K3CaNp2O9 in P3m1, No. 156 by r²SCAN+U → potassium 3p occupation number per atom 6.0, VBM-referenced center of mass of the occupied K 3p partial DOS -11.74 eV, neptunium 6d occupation number per atom 1.8, VBM-referenced center of mass of the occupied Np 6d partial DOS -3.10 eV, neptunium 5f occupation number per atom 3.5, VBM-referenced center of mass of the occupied Np 5f partial DOS -1.73 eV
SrPd9Ge3 in C2/m, No. 12 by r2SCAN → palladium 4d occupation number per atom 9.4, occupied Pd 4d band centre relative to EF -2.93 eV, germanium 4s occupation number per atom 1.4, occupied Ge 4s band centre relative to EF -9.46 eV, germanium 4p occupation number per atom 2.7, occupied Ge 4p band centre relative to EF -4.37 eV
Ce3PdPt2Sn3 in P-62m, No. 189 by r2SCAN → cerium 5d occupation number per atom 2.2, occupied Ce 5d band centre relative to EF -2.86 eV, cerium 4f occupation number per atom 1.2, occupied Ce 4f band centre relative to EF -0.35 eV, palladium 4d occupation number per atom 9.2, occupied Pd 4d band centre relative to EF -3.79 eV
La3Pd4Ag2 in C2/m, No. 12 by r2SCAN → silver 4d occupation number per atom 9.8, occupied Ag 4d band centre relative to EF -4.94 eV
Sc2NbPd9 in P4/mmm, No. 123 by r2SCAN → scandium 3d occupation number per atom 1.7, occupied Sc 3d band centre relative to EF -2.67 eV, niobium 4d occupation number per atom 4.0, occupied Nb 4d band centre relative to EF -3.31 eV, palladium 4d occupation number per atom 9.3, occupied Pd 4d band centre relative to EF -3.09 eV
Cu3Ag in P4/nmm, No. 129 by r2SCAN → copper 3d occupation number per atom 9.8, occupied Cu 3d band centre relative to EF -2.90 eV, silver 4d occupation number per atom 9.9, occupied Ag 4d band centre relative to EF -5.06 eV
Zr5Sb3Se in P63/mcm, No. 193 by r2SCAN → selenium 4p occupation number per atom 4.4, occupied Se 4p band centre relative to EF -5.39 eV
NiMnO(BO3) in Pc, No. 7 by r²SCAN+U → nickel 3d occupation number per atom 8.2, VBM-referenced center of mass of the occupied Ni 3d partial DOS -3.19 eV, manganese 3d occupation number per atom 4.9, VBM-referenced center of mass of the occupied Mn 3d partial DOS -4.19 eV, boron 2p occupation number per atom 1.0, VBM-referenced center of mass of the occupied B 2p partial DOS -6.21 eV
Cr2Ni6Pt in C2/m, No. 12 by r2SCAN → chromium 3d occupation number per atom 5.1, occupied Cr 3d band centre relative to EF -2.28 eV, nickel 3d occupation number per atom 8.8, occupied Ni 3d band centre relative to EF -1.95 eV, platinum 5d occupation number per atom 9.0, occupied Pt 5d band centre relative to EF -4.18 eV
MnPd5Ga in P4/mmm by r2SCAN → gallium 4p occupation number per atom 2.0, occupied Ga 4p band centre relative to EF -3.31 eV
YSc2MgPt4 in R-3m by r2SCAN → yttrium 4d occupation number per atom 2.1, occupied Y 4d band centre relative to EF -2.98 eV, scandium 3d occupation number per atom 1.8, occupied Sc 3d band centre relative to EF -2.91 eV, platinum 5d occupation number per atom 9.1, occupied Pt 5d band centre relative to EF -3.53 eV
TlUO2(HSeO3)(SeO3) in P21/c, No. 14 by r2SCAN → thallium 6s occupation number per atom 1.9, VBM-referenced center of mass of the occupied Tl 6s partial DOS -2.18 eV, thallium 6p occupation number per atom 0.5, VBM-referenced center of mass of the occupied Tl 6p partial DOS -2.53 eV, uranium 6d occupation number per atom 1.7, VBM-referenced center of mass of the occupied U 6d partial DOS -3.51 eV